Computed values

LiBeN (lithium beryllium nitride) (P2_1/c), Li-on-Be antisite defect | r2SCAN with HSE06 band edges | zero-phonon line energy E_ZPL for capture of an electron by the defect with charge 0 2.64 eV | Franck–Condon relaxation energy on electron trapping by the 0 charge state 0.68 eV | average vibrational quantum for electron capture by a centre of charge 0 89 meV | lower limit on the Huang–Rhys factor for electron capture by a center of charge 0 7.6 | classical barrier for nonradiative electron capture in the 0 charge state 1.42 eV | photoluminescence peak energy for radiative recombination of a conduction-band electron with the defect in charge state 0 1.96 eV